Calculated properties

crystal & method & result \\
\hline
thortveitite (scandium pyrosilicate) & r2SCAN+U & cell volume (22 atoms) 253.0 Å³; volume per atom 11.50 Å³ \\
A15 AlMo3 & HISS & cell volume 118.0 Å³; number of atoms in the cell 8; volume per atom 14.74 Å³ \\